DFT results

formula; space group; theory; result
Nb5S6F6; C2/c; r²SCAN+rVV10; unit-cell volume (Z = 4) 1189 Å³
magnesium zinc telluride (MgZn4Te5); I-4m2, no. 119; PET-MAD-S 1.6 (machine-learned potential); "unit-cell volume (20 atoms) 589.5 Å³; volume per atom 29.48 Å³"